With r2SCAN, we obtain for AgGaIn (Fmmm) a shear modulus of 13 GPa and a Young's modulus of 37 GPa.

Calculations on Co2Fe2MgZr (Imm2) (double counting: fixed, bands: r2scan, kelvin: 600) with r2SCAN+DMFT at 600 K with a fixed double counting, paramagnetic yield a paramagnet's gap by DMFT of 0.0 eV, a paramagnet's largest lasting local moment along one axis by DMFT of 1.25 μB and a largest instantaneous local moment along one axis by DMFT of 2.09 μB.

Calculations on CsK2AlO3 (C2/m) with r2SCAN yield an electrons per atom (filled shells, Cs 5p) of 5.9, a band centre from the valence band top (filled shells, Cs 5p) of -7.80 eV, an electrons per atom (filled shells, K 3p) of 6.0, a band centre from the valence band top (filled shells, K 3p) of -12.88 eV, an electrons per atom (filled shells, Al 3p) of 0.7 and a band centre from the valence band top (filled shells, Al 3p) of -2.28 eV.

Calculations on valence-band holes in C16H8Cl2Cu2N4O2 (P-1) with r2SCAN with spin–orbit coupling (remark: The undoped crystal's own electrons and holes change the coefficient by 10 μV/K or more up to 10¹⁹ per cm³ at 300 K, up to 10²⁰ at 600 K and up to 10²¹ at 900 K, and the second set's often at heavier doping and lower temperature too. Those values hang on the gap, and on giving electrons and holes the same relaxation time. r2SCAN usually makes a gap too narrow. HSE06 gives these bands a gap of 0.80 eV; The holes are so heavy that they may hop rather than move in bands, which the calculation assumes) yield a Seebeck coefficient at 600 K (doping 1e+18 per cm³) of 96 μV/K, a Seebeck coefficient at 600 K (doping 1e+19 per cm³) of 107 μV/K, a Seebeck coefficient at 600 K (doping 1e+20 per cm³) of 195 μV/K and a Seebeck coefficient at 600 K (doping 1e+21 per cm³) of 180 μV/K.

With r2SCAN, we obtain for B3C2Y2(111) surface (Cmmm) a work function of 2.87 eV.

Calculations on Br6Cs2KY (Fm-3m) (+2.4% (001) biaxial strain) with GW (G0W0 from HSE06) yield a calculated smallest direct gap of 6.888 eV.

With r2SCAN, we obtain for AsBiMg2O6 (Cmcm) a mean Bader charge (Bi) of 1.90 e, a mean Bader charge (Mg) of 1.77 e, a mean Bader charge (As) of 2.87 e and a mean Bader charge (O) of -1.38 e.

Calculations on AlAuTe4Zn2 (I-42m) with HISS (remark: without LO-TO splitting) yield a highest zone-center phonon frequency of 325 cm⁻¹.

With r2SCAN, we obtain for Ba3CuO9Ru2 (Cmcm) (remark: not an altermagnet) a spin polarisation of a current along its best direction of 0.00 %, a largest altermagnetic splitting of 0.00 eV and a mean altermagnetic splitting of 0.000 eV.

With r2SCAN, we obtain for Cu6GaSi (Pmm2) a reflectance (450 nm) of 47 %, a reflectance (550 nm) of 40 %, a reflectance (633 nm) of 74 % and a reflectance (650 nm) of 78 %.

With r2SCAN+rVV10, we obtain for PaSe4Sn2 (Pbam) a nearest neighbours (Sn–Se) of 2.76 Å and a nearest neighbours (Pa–Se) of 2.85 Å.

With r2SCAN+rVV10, we obtain for Br8CaRb3Tl3 (R-3m) a hole mass (in the ab plane) of 1.4 m_e and a hole mass (along c) of 4.9 m_e.

Calculations on MoOsTa6 (I4/mmm) with r2SCAN yield a states at Fermi level with spin-orbit coupling of 0.59 per eV per atom.

Calculations on Ga3Mg2Ni(010) surface (Cmcm) (4.2 Å thick film) with LDA (remark: doubtful: it includes the strain energy of another functional's geometry) yield a surface energy of 1.23 J/m².

With r2SCAN+rVV10, we obtain for C23H22BrN3O3 (P1) a volume of 9.5 Å³ per atom.

Calculations on CoGdSi2 (Cmcm) with r2SCAN yield a field gradient Vzz (Gd) of 6.66 ×10²¹ V/m², a field gradient's asymmetry (Gd) of 0.31, a quadrupole coupling size (Gd) of 205 MHz, a highest NQR line (Gd) of 104 MHz, a field gradient Vzz (Co) of -0.59 ×10²¹ V/m² and a field gradient's asymmetry (Co) of 0.29.

With r2SCAN+rVV10, we obtain for I-42d SiO2(001) on Fd-3m Ge(111) a shortest distance across of 1.80 Å.

Calculations on Tl5In3Zr2Te8 (P1) with SCAN0 yield a calculated band gap of 1.34 eV.

Calculations on VS2 (P-6m2) (on the lattice of MoS2) with PBEsol+DMFT yield a largest lasting moment of a d shell in the paramagnet of 0.488 μB, a largest instantaneous moment of a d shell of 1.807 μB and a mass enhancement of the quasiparticles of 1.504.

Calculations on Rh6Ta7(10-11) surface (R-3m) (4.4 Å thick film) with MVS yield a work function of 4.15 eV.

With r2SCAN, we obtain for the (010) surface of Ag2ZnSiS4 (Pc) (ending in S over AgZnS) a calculated gap at face of 2.25 eV.

With r2SCAN+U+rVV10, we obtain for Br6Fe2H (P-1) an energy above hull of 88 meV/atom and a density of 3.83 g/cm³.

With r2SCAN, we obtain for Ba3CrN3 (P63/m) a mean Bader charge (Ba) of 1.26 e, a mean Bader charge (Cr) of 1.13 e and a mean Bader charge (N) of -1.56 e.

With r2SCAN, we obtain for NdIrGe2 (Immm) (remark: metallic, and in good metals electrons carry most of the heat) a bulk over shear modulus of 1.98, a longitudinal sound speed of 4.58 km/s, a transverse sound speed of 2.52 km/s, a mean sound speed of 2.81 km/s, a Debye temperature of 309 K and a minimum lattice thermal conductivity of 0.73 W/(m K).